KMn2PdBr8 [P-1]; HSE06; computed band gap 1.30 eV
Hf2N2S [Immm]; RS-DDH; computed band gap 3.08 eV
ordered ZrIn0.5Ga0.5 [Cmmm]; PBEsol; density of states within about 0.4 eV of the Fermi level 0.661 states/eV per atom; highest zone-centre vibration of the computed cell 240.2 cm⁻¹
Rb2ZnH4 [Pnma], V_{H}, site 4c at 0.46 0.25 0.59; r2SCAN with HSE06 band edges; zero phonon line (hole capture at charge 0) 2.95 eV; mean phonon energy (hole capture at charge 0) 76 meV; emission peak if radiative (hole capture at charge 0) 1.99 eV; emission width at 300 K (hole capture at charge 0) 0.67 eV
IrCu [P4/nmm]; r²SCAN; energy of formation 0.06 eV/atom
Hf2NbRh5 [Pbam]; r²SCAN; computed band gap 0.00 eV
C20H28CuN10O8 [P-1]; r2SCAN+rVV10; energy of formation -0.17 eV/atom
CaLaZnSbO6 [Cm]; HISS+SOC; lowest optical phonon at the zone centre (negative if imaginary) 89.22 cm⁻¹
C8H16Au2N8Zn [C2/m], holes; HSE06 with spin–orbit coupling; Seebeck coefficient at 600 K (doping 1e+18 per cm³) 648 μV/K; Seebeck coefficient at 600 K (doping 1e+19 per cm³) 450 μV/K; Seebeck coefficient at 600 K (doping 1e+20 per cm³) 249 μV/K; Seebeck coefficient at 600 K (doping 1e+21 per cm³) 39 μV/K
CuAu5Zn8 [I-4]; r²SCAN; absorption of a small sphere in water (400 to 700 nm) 11 μm²/μm³; absorption of a small sphere in water (700 to 1350 nm) 2.1 μm²/μm³
ZrNiCuGa [F-43m]; r²SCAN; wavelength (dip in reflectance) 520 nm; reflectance (dip in reflectance) 40 %
RaTe3 [P-42_1m]; r2SCAN+rVV10; volume 36.8 Å³/atom